DFT results

Calculations on zincblende GaP with DFT-LDA yield a unit cell volume of 159.2 Å³ and a number of atoms in the cell of 8.

Calculations on In₂N₅Sc₃ in I4/mmm, tetragonal with PET-OMAD-S (machine-learned potential) yield a unit cell volume of 235.0 Å³ and a number of formula units Z of 2.